- MnFeB2 (space group Pmc21): r2SCAN meta-GGA 11 component of the elastic stiffness tensor in Voigt notation 495 GPa, 12 component of the elastic stiffness tensor in Voigt notation 67.3 GPa, 13 component of the elastic stiffness tensor in Voigt notation 126 GPa, 22 component of the elastic stiffness tensor in Voigt notation 395 GPa, 23 component of the elastic stiffness tensor in Voigt notation 60.6 GPa, 33 component of the elastic stiffness tensor in Voigt notation 352 GPa
- interface between NbAl₃ and GaN(101̄0): r2SCAN meta-GGA energy per unit interface area 1.19 J/m²